Calculated properties

r2SCAN run on Pt3Ag (R-3m) finished: ε_2^inter(3 eV) = 11, ε_2^inter(5 eV) = 4.7
r2SCAN+rVV10 run on AuSn3As (C2/m) finished: ε_2^inter(3 eV) = 16, ε_2^inter(5 eV) = 7.0
r2SCAN run on Sr2Zn3Ga2 (C2/m) finished: ε_2^inter(0.5 eV) = 56, ε_2^inter(0.75 eV) = 36, ε_2^inter(1 eV) = 27, ε_2^inter(1.25 eV) = 26, ε_2^inter(1.5 eV) = 18, ε_2^inter(2 eV) = 12
r2SCAN run on ordered NiGe0.5Si0.5 (P21/m) finished: ε_2^inter(0.5 eV) = 23, ε_2^inter(0.75 eV) = 20, ε_2^inter(1 eV) = 15, ε_2^inter(1.25 eV) = 16, ε_2^inter(1.5 eV) = 19, ε_2^inter(2 eV) = 24
r2SCAN run on T′-La2PdO4 (I4/mmm) finished: ε_2^inter(3 eV) = 0.96, ε_2^inter(5 eV) = 3.2
r2SCAN run on ScZr2Ni3Al3 (Amm2) finished: ε_2^inter(0.5 eV) = 18, ε_2^inter(0.75 eV) = 31, ε_2^inter(1 eV) = 29, ε_2^inter(1.25 eV) = 28, ε_2^inter(1.5 eV) = 30, ε_2^inter(2 eV) = 29
r2SCAN run on YAl3Ge3 (R-3) finished: ε_2^inter(3 eV) = 24, ε_2^inter(5 eV) = 12
r2SCAN run on SrRhAsF (P4/nmm) finished: ε_2^inter(0.5 eV) = 7.1, ε_2^inter(0.75 eV) = 7.4, ε_2^inter(1 eV) = 7.7, ε_2^inter(1.25 eV) = 2.7, ε_2^inter(1.5 eV) = 2.3, ε_2^inter(2 eV) = 4.3
r2SCAN run on Co5Zn (P-62m) finished: ε_2^inter(3 eV) = 15, ε_2^inter(5 eV) = 4.6
r2SCAN run on Sc4PdAl3 (P4/mmm) finished: ε_2^inter(3 eV) = 12, ε_2^inter(5 eV) = 8.5
r2SCAN run on HT-YbPdSb finished: ε_2^inter(0.5 eV) = 44, ε_2^inter(0.75 eV) = 33, ε_2^inter(1 eV) = 12, ε_2^inter(1.25 eV) = 9.0, ε_2^inter(1.5 eV) = 8.4, ε_2^inter(2 eV) = 9.0
r2SCAN run on Zr4RhPt (I422) finished: ε_2^inter(0.5 eV) = 93, ε_2^inter(0.75 eV) = 71, ε_2^inter(1 eV) = 41, ε_2^inter(1.25 eV) = 35, ε_2^inter(1.5 eV) = 32, ε_2^inter(2 eV) = 23
r2SCAN run on ScRhZnGa (F-43m) finished: ε_2^inter(0.5 eV) = 25, ε_2^inter(0.75 eV) = 8.8, ε_2^inter(1 eV) = 7.5, ε_2^inter(1.25 eV) = 11, ε_2^inter(1.5 eV) = 12, ε_2^inter(2 eV) = 18
r2SCAN run on Sc2TaAl9 (P4/mmm) finished: ε_2^inter(0.5 eV) = 61, ε_2^inter(0.75 eV) = 42, ε_2^inter(1 eV) = 33, ε_2^inter(1.25 eV) = 27, ε_2^inter(1.5 eV) = 23, ε_2^inter(2 eV) = 18
r2SCAN run on InHf4N2S (P-6m2) finished: ε_2^inter(3 eV) = 13, ε_2^inter(5 eV) = 6.0
r2SCAN run on YMg2Pt2 (Cmc21) finished: ε_2^inter(3 eV) = 9.3, ε_2^inter(5 eV) = 5.2